crystal; symmetry; system; functional; result; experimental value
triclinic C₁₂H₁₉Cl₂N₃OPd; P1̄; -; HSE; calculated band gap 4.16 eV; -
orthorhombic Ca₃Ni₃Ge; Cmcm; -; r²SCAN; "plasma frequency 3.05 eV; rms Fermi velocity 3.04 ×10⁵ m/s; resistivity times mean free path 18.2 ×10⁻¹⁶ Ω m²; lowest plasma frequency 1.85 eV; highest plasma frequency 4.05 eV; resistivity times mean free path along best axis 12.0 ×10⁻¹⁶ Ω m²"; -
AlTi4N3; P63/mmc; -; r²SCAN; "mean linear thermal expansion (200 K) 5.5 ppm/K; mean linear thermal expansion (300 K) 7.2 ppm/K; mean linear thermal expansion (400 K) 8.0 ppm/K; mean linear thermal expansion (500 K) 8.5 ppm/K; mean linear thermal expansion (700 K) 9.0 ppm/K; mean linear thermal expansion (1000 K) 9.3 ppm/K"; linear thermal expansion coefficient 9.4 10⁻⁶/K (average over a and c axes, neutron diffraction)
monoclinic Mn₂Au₆In; C2/m; -; r²SCAN; "resistivity times mean free path along worst axis 14.5 ×10⁻¹⁶ Ω m²; spin polarisation of current 44 %"; -
BaSrBiF2; I4mm; -; r2SCAN+rVV10; "absorption of a small sphere in water (400 to 700 nm) 22 μm²/μm³; absorption of a small sphere in water (700 to 1350 nm) 18 μm²/μm³"; -
orthorhombic La₂FeC₂; Pnma; -; r²SCAN; "plasma frequency 2.58 eV; rms Fermi velocity 3.11 ×10⁵ m/s; resistivity times mean free path 24.5 ×10⁻¹⁶ Ω m²; lowest plasma frequency 1.66 eV; highest plasma frequency 3.39 eV; resistivity times mean free path along best axis 15.8 ×10⁻¹⁶ Ω m²"; -
rhombohedral BaGe₇P₁₂; R3̄; (022̄1) slab; r²SCAN; surface energy 0.72 J/m²; -
tetragonal CuAlGeS₄; I4̄; -; r2SCAN shifted to the HSE06 gap; "refractive index at long wavelengths 2.41; electronic permittivity 5.81; refractive index at 589 nm 2.55; birefringence at long wavelengths 0.010; birefringence at 589 nm 0.026; Abbe number 13"; -
monoclinic AuCdAlTe₃; Cm; -; GGA-PBEsol; "shear modulus (Hill average) 16.79 GPa; Young's modulus (Hill average) 45.28 GPa; Poisson's ratio (Hill average) 0.348; longitudinal speed of sound in a polycrystal 3.357 km/s; transverse speed of sound in a polycrystal 1.619 km/s; elastic Debye temperature 172.3 K"; -
monoclinic Na₅WO₆; C2/m; -; r²SCAN; "states at Fermi level with spin-orbit coupling 0.38 per eV per atom; cohesive energy with spin-orbit coupling 4.44 eV/atom"; -
cubic LuNiSb(110)/cubic GaP(110) heterojunction; -; -; r2SCAN+rVV10 with HSE06 band edges; "valence offset (film less substrate) 1.00 eV; conduction offset (film less substrate) -0.87 eV"; -
tetragonal Ti₆C₂O; P4₂/mnm; (210) slab; r²SCAN; work function 3.87 eV; -
wurtzite ZnO; -; uniaxially strained by +0.5% along [11̄00]; GGA-PBEsol; "energy relative to the unstrained cell 0.106 meV/atom; uniaxial stress, positive in tension 0.579 GPa"; -
tetragonal Sc₄GeTe₄; P4₁; -; r2SCAN+rVV10; net magnetic moment 0.00 μB per atom; -
orthorhombic MnB₄; Pnnm; -; r²SCAN; specific heat at 300 K 0.722 J/(g K); -
orthorhombic Co₄GeB; Pnma; -; r²SCAN; "states at the Fermi level per eV per atom of its element (Co 3d) 0.65; states at the Fermi level per eV per atom of its element (Ge 4s) 0.021; states at the Fermi level per eV per atom of its element (Ge 4p) 0.11; states at the Fermi level per eV per atom of its element (B 2p) 0.098"; -